monoclinic B$_8$O (Pm, No. 6) was studied in r²SCAN, where its vibrational free energy (50 K) equals 138 meV/atom, its vibrational free energy (100 K) equals 138 meV/atom, its vibrational free energy (200 K) equals 136 meV/atom, its vibrational free energy (298 K) equals 133 meV/atom, its vibrational free energy (600 K) equals 100 meV/atom and its vibrational free energy (1000 K) equals 11 meV/atom.
Within r²SCAN, hexagonal Pb$_3$Zr$_5$Si (P6$_3$/mcm, No. 193) is found to have a vibrational free energy (50 K) of 27 meV/atom, a vibrational free energy (100 K) of 23 meV/atom, a vibrational free energy (200 K) of 1 meV/atom, a vibrational free energy (298 K) of -32 meV/atom, a vibrational free energy (600 K) of -177 meV/atom and a vibrational free energy (1000 K) of -428 meV/atom.